Simulation summary

SrAs2O6 (space group P63/mcm) | r²SCAN | formation energy -1.93 eV per atom
SrRhF6 (space group R-3) | HSE06 (remark: doubtful: it relaxed to a cell whose proportions differ from the given one's by over 8%) | formation energy -2.61 eV per atom
Ta2CSeTe, sheet | r2SCAN+rVV10 (remark: doubtful: it includes the strain energy of another functional's geometry) | formation energy -0.69 eV per atom
La6As2N (space group P21/c) | r2SCAN+rVV10 | formation energy -1.12 eV per atom
La3RhZn3Sn2 (space group P-62m) | mBEEF (remark: doubtful: it includes the strain energy of another functional's geometry) | formation energy -0.69 eV per atom
FeCo2PtN (space group P4/mmm) | PBEsol | formation energy -0.17 eV per atom
Rb4AuI2Cl (space group P-1) | PBEsol | formation energy -1.31 eV per atom
Ca2SeS (space group P-6m2) | r²SCAN | formation energy -2.30 eV per atom
Ti2V3Si4 (space group P21/c) | PBEsol | formation energy -0.79 eV per atom
SnB2MoO6 (space group R-3) | PBEsol | formation energy -1.95 eV per atom
CaLa5 (space group P-62m) | r²SCAN | formation energy 0.05 eV per atom
Sr2AgGa (space group R3m) | MS-B86bl (remark: doubtful: it includes the strain energy of another functional's geometry) | formation energy -0.33 eV per atom